DFT results

rhombohedral yttrium molybdate (space group R-3c, no. 167) by r2SCAN meta-GGA -> mass per unit volume 2.95 g/cc, energy relative to the most stable decomposition products 9 meV atom⁻¹, cohesive energy (E_coh) 6.20 eV/atom; vs measured: Y2Mo3O12 (tetragonal, P-421m): density = 4.79 g/cm³
monoclinic Ca2Sn3O8 (calcium tin oxide) (space group C2/m, no. 12) by r2SCAN meta-GGA -> mass per unit volume 5.20 g/cc, energy relative to the most stable decomposition products 17 meV atom⁻¹, cohesive energy (E_coh) 5.16 eV/atom
orthorhombic ordered Mg0.75Zn0.25Se (space group Pmn21, no. 31) by r2SCAN meta-GGA -> mass per unit volume 3.71 g/cc, energy relative to the most stable decomposition products 10 meV atom⁻¹, cohesive energy (E_coh) 3.40 eV/atom
amorphous 77.5SnO2–15.6Ga2O3–6.9ZnO (mol%) by r2SCAN+rVV10 (remark: a learned potential made the glass) -> mass density ρm 6.278 g/cc, tensile modulus 129.521 GPa, mean coordination of the cations 5.546, average bond length d_avg 2.029 angstrom, ΔE_form -1.795 eV/atom
orthorhombic HfSe5 (hafnium selenide) (space group Cmcm, no. 63) by HSE06 hybrid DFT -> mass per unit volume 5.51 g/cc, energy relative to the most stable decomposition products 28 meV atom⁻¹
monoclinic MnSnVO6 (manganese tin vanadium oxide) (space group P21/c, no. 14) by r2SCAN+U+rVV10 -> mass per unit volume 5.51 g/cc, energy relative to the most stable decomposition products 57 meV atom⁻¹
amorphous As39Ge30Te31 by r2SCAN+rVV10 (remark: a learned potential made the glass) -> dens. 5.19 g/cc
amorphous 33.3Nb2O5–66.7ZrO2 (mol%) by r2SCAN+rVV10 (remark: a learned potential made the glass) -> mass density ρm 4.972 g/cc, tensile modulus 102.306 GPa, mean coordination of the cations 6.203, average bond length d_avg 2.066 angstrom, ΔE_form -3.224 eV/atom
amorphous As28Sb20Se52 by a learned potential -> ρ_mass 4.716 g/cc, atom density 32.876 atoms/nm³, mean number of nearest neighbours per atom 2.548
amorphous 57.5Al2O3–34.6SiO2–7.9BaO (mol%) by r2SCAN+rVV10 (remark: a learned potential made the glass) -> mass density ρm 3.075 g/cc, tensile modulus 110.753 GPa, mean coordination of the cations 4.589, average bond length d_avg 1.867 angstrom, ΔE_form -3.162 eV/atom
aeschynite-type calcium metatantalate by r2SCAN meta-GGA -> mass per unit volume 7.41 g/cc, energy relative to the most stable decomposition products -29 meV atom⁻¹, cohesive energy (E_coh) 7.18 eV/atom
amorphous Mg56Si38Al6 oxide by a learned potential -> ρ_mass 2.731 g/cc, atom density 81.791 atoms/nm³, average cation CN 4.511
hexagonal Hf6BeSb2 (hafnium beryllium antimonide) (space group P-62m, no. 189) by DFT (PBEsol) -> mass per unit volume 12.27 g/cc, energy relative to the most stable decomposition products -71 meV atom⁻¹, total DOS at the Fermi energy 0.37 per eV per atom
amorphous Ge44Sb24Se32 by r2SCAN+rVV10 (remark: a learned potential made the glass) -> dens. 5.24 g/cc
hexagonal intermetallic Li2BaPt3 (space group P6/mmm, no. 191) by r2SCAN meta-GGA -> mass per unit volume 11.33 g/cc, energy relative to the most stable decomposition products -37 meV atom⁻¹, cohesive energy (E_coh) 4.48 eV/atom, total DOS at the Fermi energy 0.23 per eV per atom
Ca2SnO4 (space group Cmce) by HSE06 hybrid DFT -> mass per unit volume 4.606 g/cc, average nearest-neighbor distance 2.092 angstrom, lattice parameter a 5.619 angstrom, unit-cell parameter b 11.77 angstrom, lattice parameter c 5.732 angstrom, avg. NN distance at the Ca site (8 neighbors) 2.632 angstrom
monoclinic SnBeAsP (space group Cc, no. 9) by r2SCAN+rVV10 -> mass per unit volume 4.66 g/cc, energy relative to the most stable decomposition products 2 meV atom⁻¹, cohesive energy (E_coh) 3.77 eV/atom
amorphous Zr0.54Hf0.38Ba0.08O1.28N0.427 by r2SCAN+rVV10 (remark: a learned potential made the glass) -> dens. 7.06 g/cc
monoclinic Mg5CdSe6 (magnesium cadmium selenide) (space group C2/m, no. 12) by r2SCAN meta-GGA -> mass per unit volume 4.690 g/cc, average nearest-neighbor distance 2.741 angstrom, lattice parameter a 20.24 angstrom, unit-cell parameter b 3.894 angstrom, lattice parameter c 6.746 angstrom, angle between the a and c axes of the conventional cell 109.5 degrees
amorphous Si52Y19Ti15Al14 oxide by r2SCAN+rVV10 (remark: a learned potential made the glass) -> mass density ρm 3.201 g/cc, tensile modulus 86.853 GPa, mean coordination of the cations 4.681, average bond length d_avg 1.879 angstrom, ΔE_form -3.198 eV/atom
alpha-NaVO3 (space group C2/c) by r2SCAN+rVV10 -> mass per unit volume 3.01 g/cc, energy relative to the most stable decomposition products -38 meV atom⁻¹, cohesive energy (E_coh) 5.44 eV/atom; vs measured: density = 2.91 g/cm³ (α, monoclinic, single crystal, calculated from measured cell, X-ray density)
Hf(CN2)2 (space group Fddd) by r2SCAN+rVV10 -> mass per unit volume 5.92 g/cc, energy relative to the most stable decomposition products 51 meV atom⁻¹, cohesive energy (E_coh) 6.53 eV/atom
tetragonal strontium tin oxide (space group I4/mcm, no. 140) by r2SCAN meta-GGA -> mass per unit volume 6.38 g/cc; vs measured: SrSnO3 (perovskite, Pnma): density = 6.434 g/cm³ (from unit-cell volume)
monoclinic intermetallic Ti6VNi5 (space group P2/m, no. 10) by r2SCAN meta-GGA -> mass per unit volume 6.37 g/cc